Computed values

GePb₂ [P3m1]; r2SCAN+SOC; volume of the conventional unit cell (Z = 4): 422.0 Å³
BaAgTaSe4 [P21/m]; r2SCAN+rVV10; volume of the conventional unit cell: 401.8 Å³; number of atoms in the cell: 14
ferruccite (sodium tetrafluoroborate); r2SCAN0; volume of the conventional unit cell: 275.3 Å³; number of atoms in the cell: 24; volume per atom: 11.47 Å³
ordered Mg₀.₈Cd₀.₂Se [Cmc2₁]; r²SCAN; volume of the conventional unit cell: 1072 Å³; number of atoms in the cell: 40; volume per atom: 26.79 Å³
BaSrHgGe [F-43m]; BEEF-vdW; volume of the conventional unit cell: 534.7 Å³; number of atoms in the cell: 16
Pd₂Te₃ [R-3]; r²SCAN; volume of the conventional unit cell (hexagonal axes): 735.9 Å³; number of formula units Z: 6
Li₃PbBi₃ZnCl₁₆ [P-4]; r2SCAN+rVV10; volume of the conventional unit cell (Z = 1): 572.2 Å³
Al₃AsSb₂ [P3m1]; GGA-PBEsol; volume of the conventional unit cell (Z = 1): 162.8 Å³
hexagonal zinc telluride [P6₃mc]; GGA-PBE; volume of the conventional unit cell: 117.1 Å³; number of atoms in the cell: 4
K3SbSeS3 [R3c]; r2SCAN+rVV10; volume of the conventional unit cell (hexagonal axes, 48 atoms): 1401 Å³
Hg4SeTe3 [P3m1]; r2SCAN+D3(BJ); volume of the conventional unit cell: 267.2 Å³; number of formula units Z: 1
WTiC [I-4m2]; r²SCAN; volume of the conventional unit cell (12 atoms): 154.2 Å³
tantalum [Fd-3m]; EAM (force field); volume of the conventional unit cell (24 atoms): 458.9 Å³; volume per atom: 19.12 Å³
RbCuScTe₃ [Cmcm]; r2SCAN+rVV10; volume of the conventional unit cell (24 atoms): 726.7 Å³
Mg₃MoO₆ [R3]; HSE; volume of the conventional unit cell (hexagonal axes): 313.2 Å³; number of formula units Z: 3
LiUN2 [I41/amd]; r²SCAN; volume of the conventional unit cell: 213.5 Å³; number of atoms in the cell: 16
Sc₂Co₃Ga [R-3m]; PET-OMat-S (machine-learned potential); volume of the conventional unit cell (hexagonal axes, Z = 3): 256.4 Å³; volume per atom: 14.24 Å³
Ca2AlGeAs [P21/m]; r²SCAN; volume of the conventional unit cell: 245.8 Å³; number of atoms in the cell: 10
MnRhAs [Pnma]; r²SCAN; volume of the conventional unit cell (12 atoms): 180.8 Å³; volume per atom: 15.07 Å³
IrNiGeSi [Pm]; GGA-PBE; volume of the conventional unit cell: 114.0 Å³; number of atoms in the cell: 8
BaMg2(SO4)3 [R-3c]; r²SCAN; volume of the conventional unit cell (hexagonal axes): 1466 Å³; number of formula units Z: 6
PdFe₅Pt [Cm]; GGA-PBEsol; volume of the conventional unit cell: 174.4 Å³; number of atoms in the cell: 14; volume per atom: 12.45 Å³
Ra₂Pd₂Ag [Immm]; GGA-PBE; volume of the conventional unit cell: 290.9 Å³; number of formula units Z: 2; volume per atom: 29.09 Å³
NaLu₃O₄I₂ [Cmcm]; GGA-PBE; volume of the conventional unit cell: 839.2 Å³; number of atoms in the cell: 40